With r²SCAN, we obtain for Pb2PdF6 (Cmce, #64) a r²SCAN bandgap excluding SOC of 1.78 eV. With r²SCAN, we obtain for BaBiAuTe3 (P21/m) a r²SCAN bandgap excluding SOC of 0.66 eV. With r²SCAN, we obtain for LiTlCdTe2 (C2/m, #12) a r²SCAN bandgap excluding SOC of 1.70 eV. Calculations on Sr2YAlS5 (Cmc2_1, #36) with r²SCAN yield a r²SCAN bandgap excluding SOC of 2.57 eV. With r²SCAN, we obtain for GeAs2Se4 (R-3m) a r²SCAN bandgap excluding SOC of 0.64 eV. Calculations on C10H10BiN11 (Cmc2_1, #36) with r²SCAN yield a r²SCAN bandgap excluding SOC of 3.16 eV. Calculations on CeCd(AsO4)2 (I-4m2, #119) with r²SCAN yield a r²SCAN bandgap excluding SOC of 2.00 eV. With r²SCAN, we obtain for Sr3TeO4Br2 (Amm2, #38) a r²SCAN bandgap excluding SOC of 3.93 eV. Calculations on Cs2AgI3 (Pnma, #62) with r²SCAN yield a r²SCAN bandgap excluding SOC of 3.25 eV. Calculations on RbZn(HSeO3)2Cl (P2/c, #13) with r²SCAN yield a r²SCAN bandgap excluding SOC of 4.93 eV. Calculations on Au2(Se6)(AsF6)2 (P-1, #2) with r²SCAN yield a r²SCAN bandgap excluding SOC of 1.42 eV. With r²SCAN, we obtain for Sc(SO4)(OH) (C2/c, #15) a r²SCAN bandgap excluding SOC of 5.16 eV.